DFT results

Q: What does r²SCAN give for tetragonal ScCuIn$_2$ (No. 139)?
A: The unscreened free-electron (Drude) plasma energy is 4.66 eV, the smallest principal value of unscreened ħω_p is 3.34 eV, the energy of the lowest plasmon mode is 12.36 eV, the −ε$_1$/ε$_2$ at 633 nm is 0.10, the solar absorptance of an opaque sample is 37 % and the T$_{vis}$ of a 10 nm film is 18 %.

Task: estimate the r²SCAN result for tetragonal Zr$_3$Al$_2$ (No. 136).
Answer: average partial charge on zirconium by Bader partitioning 0.83 e and average partial charge on aluminum by Bader partitioning -1.25 e

Task: estimate the r2SCAN+rVV10 result for triclinic ZnInAlTe$_2$Se$_2$ (No. 1) (T/K = 300).
Answer: a-axis lattice thermal conductivity 5.0 W/mK, κ$_{ph}$ ∥ b 5.6 W/mK and κ$_L$ along c 5.6 W/mK

Task: estimate the r²SCAN result for tetragonal K$_2$PbP$_4$O$_{12}$ (No. 82).
Answer: nearest-neighbour P–O distance 1.48 Å, nearest-neighbour Pb–O distance 2.54 Å and nearest-neighbour K–O distance 2.77 Å

Task: estimate the r2SCAN+U result for CoScZrO5 (P-1).
Answer: energy relative to competing phases 27 meV atom⁻¹

Q: What does r²SCAN give for tetragonal HfCrRh$_{14}$ (No. 123)?
A: The calculated electronic band gap E$_g$ with SOC included is 0.00 eV.

Task: estimate the r²SCAN result for tetragonal LaMg$_2$H$_7$ (No. 92).
Answer: rate of change of the band gap with pressure 10.7 meV/GPa, calculated change in band gap per unit volumetric strain -0.72 eV, calculated direct-gap volume deformation potential a$_V$ -0.89 eV and hydrostatic bulk modulus 67.3 GPa

Task: estimate the r²SCAN result for CoRh4Pt5 (Pmmm).
Answer: N(E$_F$) 1.38 per eV per atom

Q: What does r²SCAN give for L21 LaCu$_2$In?
A: The ratio of absorption cross-section to particle volume for a small sphere suspended in water at wavelengths of 400 to 700 nm is 23 μm²/μm³ and the ratio of absorption cross-section to particle volume for a small sphere suspended in water at wavelengths of 700 to 1350 nm is 4.2 μm²/μm³.

Q: What does r²SCAN give for monoclinic V$_5$C$_2$ (No. 12)?
A: The atomic volume is 11.3 Å3/atom.

Task: estimate the r²SCAN result for BiInRb₂I₆ (#146).
Answer: calculated E$_g$^dir 1.222 eV

Q: What does r²SCAN give for BaGaGe (P-6m2)?
A: The free-carrier plasma frequency is 3.84 eV, the root-mean-square Fermi velocity is 6.13 ×10⁵ m/s, the resistivity–mean free path product (ρλ) is 21.2 ×10⁻¹⁶ Ω m², the ħω_p,min is 2.32 eV, the Drude plasma energy (maximum over directions) is 4.41 eV and the product of resistivity and electron mean free path along the most favourable axis is 16.5 ×10⁻¹⁶ Ω m².

Task: estimate the rVV10 result for a sheet of InGeS3 (C2/m) (2 layers).
Answer: cleavage energy E$_{cl}$ 0.38 J m-2

Q: What does r²SCAN give for tetragonal TaNiPdPt (No. 119)?
A: The Ta 5d projected DOS at the Fermi level (states/eV per Ta atom) is 0.49, the Ni 3d projected DOS at the Fermi level (states/eV per Ni atom) is 0.48, the Pd 4d projected DOS at the Fermi level (states/eV per Pd atom) is 0.11 and the Pt 5d projected DOS at the Fermi level (states/eV per Pt atom) is 0.13.

Task: estimate the r2SCAN+U result for triclinic CuMn$_2$CrO$_6$ (No. 1) (T/K = 600).
Answer: cubic-to-harmonic force ratio in percent at classical thermal displacements 20, percentage contribution of four-phonon processes to the scattering of heat-carrying phonons 8 and wave-like tunneling share of κ$_L$ in percent 9

Task: estimate the r²SCAN result for trigonal K$_2$ZnCoH$_6$ (No. 164).
Answer: atomic volume 12.8 Å3/atom

Task: estimate the r2SCAN+rVV10 result for monoclinic Sr$_2$AuP (No. 11) (T/K = 600).
Answer: lattice thermal conductivity (k$_L$) 1.0 W/mK, k$_L$ (no isotope scattering) 1.0 W/mK, κ$_{ph}$ with boundary scattering for 100 nm grains 0.80 W/mK, lattice thermal diffusivity (D$_{lat}$) 0.67 mm²/s, isochoric heat capacity Cv 1.50 MJ/(m³ K) and heat-capacity-weighted relative anharmonic linewidth (% of phonon frequency) 4.6

Q: What does r²SCAN give for Fe7Ir (Im-3m)?
A: The free-carrier plasma frequency is 5.07 eV, the root-mean-square Fermi velocity is 4.00 ×10⁵ m/s, the resistivity–mean free path product (ρλ) is 10.3 ×10⁻¹⁶ Ω m² and the degree of spin polarization of the current is 41 %.

Task: estimate the r²SCAN result for monoclinic MgZr$_4$O$_9$ (No. 12) (T/K = 600).
Answer: wavenumber below which vibrational modes carry 50% of the heat current 94 cm^-1 and wavenumber below which vibrational modes carry 90% of the heat current 219 cm^-1

Q: What does r2SCAN with HSE06 band edges give for a silicon antisite on the zinc site (Si$_{\mathrm{Zn}}$) in orthorhombic ZnSiAsP (No. 24)?
A: The full width at half maximum of the emission band at 300 K for hole capture at charge +1 is 0.31 eV.

Q: What does rSCAN give for tetragonal Cu$_2$AuZn$_3$ (No. 123)?
A: The DOS within ~0.2 eV of E$_F$ is 0.241 states/eV per atom.

Task: estimate the PBEsol result for orthorhombic HfZr$_2$N (No. 36).
Answer: ΔH$_f$ -1.05 eV per atom

Q: What does r²SCAN give for tetragonal Ti$_6$ZnAl (No. 123)?
A: The CIE L* is 79, the colour parameter a* is 0.00, the b* (CIELAB color) is 3 and the C* is 3.

Task: estimate the PBEsol result for tetragonal ordered Sr$_{0.5}$Ca$_{0.5}$Ag (No. 123).
Answer: ab-plane ρ × λ 10.96 10⁻¹⁶ Ω m², ρλ along the c-axis 11.23 10⁻¹⁶ Ω m², ν$_{VRH}$ 0.298, polycrystalline longitudinal elastic wave velocity v$_l$ 3.301 km s⁻¹, speed of sound (shear waves, polycrystal) 1.772 km s⁻¹ and θ$_D$ from elastic constants 198.2 K

Task: estimate the r2SCAN shifted to the HSE06 gap + spin-orbit coupling result for Rb2PbCd2Te4 (C2/m).
Answer: long-wavelength refractive index 2.73, ε$_∞$ 7.47, refractive index at 589 nm 3.29, double refraction at long wavelengths 0.101, Δn(589 nm) 0.208 and direct absorption onset at α = 1 μm⁻¹ 1.87 eV

Task: estimate the r²SCAN result for CuAu4Zn3 (I4/mmm).
Answer: unscreened free-electron (Drude) plasma energy 9.18 eV, smallest principal value of unscreened ħω_p 9.13 eV, −ε$_1$/ε$_2$ at 633 nm 3.5, solar absorptance of an opaque sample 17 %, T$_{vis}$ of a 10 nm film 46 % and width of the hyperbolic region 0.00 eV

Q: What does r2SCAN+rVV10 give for orthorhombic Ca$_3$SbP (No. 63)?
A: The principal component of the electric field gradient at the antimony site is 10.4 ×10²¹ V/m², the EFG asymmetry parameter η at the Sb site is 0.90, the Sb NQCC (absolute value) is 136 MHz, the highest ν$_{NQR}$(Sb) is 36.6 MHz, the principal component of the electric field gradient at the phosphorus site is -1.06 ×10²¹ V/m² and the EFG asymmetry parameter η at the P site is 0.65.

Q: What does HSE06 give for rhombohedral ordered AlP$_{0.5}$Sb$_{0.5}$ (No. 160)?
A: The calculated bandgap is 1.07 eV.

Q: What does r2SCAN+D4 give for trigonal As$_2$Te (No. 164)?
A: The elastic shear modulus is 25 GPa and the Young's modulus is 62 GPa.

Q: What does r2SCAN+rVV10 with HSE06 band edges give for an arsenic atom occupying a germanium lattice site (As$_{\mathrm{Ge}}$) in monoclinic BaGeSiS$_4$ (No. 11) (remark: further charges may be stable)?
A: The zero-phonon transition energy for hole capture by the q = -1 defect is 1.93 eV, the reorganisation energy λ for hole capture by a centre of charge -1 is 0.64 eV, the average phonon energy for hole capture in charge state -1 is 23 meV, the classical nonradiative hole-trapping barrier (defect charge -1 before capture) is 0.64 eV, the PL band maximum ħω_max for radiative capture of a VBM hole in charge state -1 is 1.29 eV and the full width at half maximum of the emission band at 300 K for hole capture at charge -1 is 0.44 eV.

Q: What does r²SCAN give for a Ru₃ErBa₄O₁₂(0 1 0) slab (#8) (terminated by a half-occupied layer of O over a half-occupied layer of O and Ba₄ErRu₃O₄)?
A: The E$_{surf}$ is 1.30 J m-2.

Q: What does r²SCAN give for cubic CaLaRh$_4$ (No. 216)?
A: The average partial charge on calcium by Bader partitioning is 1.33 e, the average partial charge on lanthanum by Bader partitioning is 1.42 e and the average partial charge on rhodium by Bader partitioning is -0.69 e.